Calculated properties

With r2SCAN, we obtain for BeP2 (C2/c) a hole Fröhlich coupling constant of 0.029, a hole polaron binding energy of 2.1 meV, a hole polaron effective mass of 0.37 m₀ and an effective LO phonon energy ħω_LO of 72 meV.

With r²SCAN+rVV10 and r²SCAN, we obtain for WTeSe (P-6m2, #187) a hole Fröhlich coupling constant of 0.044, a hole polaron binding energy of 1.2 meV and a hole polaron effective mass of 0.64 m₀.

Calculations on BeZnSi2P4 (I-4) with r2SCAN yield a hole Fröhlich coupling constant of 0.175, a hole polaron binding energy of 10 meV and an effective LO phonon energy ħω_LO of 59 meV.

Calculations on TlGe3TaO9 (P-6c2, #188) with r2SCAN yield a hole Fröhlich coupling constant of 8.71 and an effective LO phonon energy ħω_LO of 45 meV.